La4PdGa3 in Pmm2 | r²SCAN | unit-cell volume (8 atoms): 218.3 Å³
GdPd₂Si in #62 | SevenNet-0 (machine-learned potential) | unit cell volume (Z = 4): 290.9 Å³